Simulation summary

PET-OMAD-S (machine-learned potential) gives Bi₂O₂S [P3̄m1, trigonal] a S_298.15 of 164.50 J/(mol K).
PET-OMAD-S (machine-learned potential) gives chromatite (CaCrO₄) a S_298.15 of 122.16 J/(mol K). Experimentally, it has a standard entropy of 134 J/(mol K) (298.15 K).
PBEsol gives NaYSe2 [R-3m] a S_298.15 of 149.08 J/(mol K).
PET-OMAD-S (machine-learned potential) gives AlH3 [R-3c] (at 6 GPa) a S_298.15 of 31.208 J/(mol K). Measurements on AlH3 (hexagonal, R-3c) at ambient pressure find a standard entropy of 30 J/(mol K) (298.15 K).
PET-OMAD-S (machine-learned potential) gives AlB2-type TiB2 [P6/mmm] (at 2.5 GPa) a S_298.15 of 27.360 J/(mol K). In the lab, TiB2 (P6/mmm) at ambient pressure shows a standard entropy of 28.5 J/(mol K) (298.15 K).
PBEsol gives rhombohedral KNbO₃ a S_298.15 of 105.10 J/(mol K).
PBEsol gives AgPSr [P6₃/mmc, hexagonal] a S_298.15 of 112.77 J/(mol K).
PET-OMAD-S (machine-learned potential) predicts that BeLiSb [P4/nmm, tetragonal] has a S_298.15 of 82.92 J/(mol K).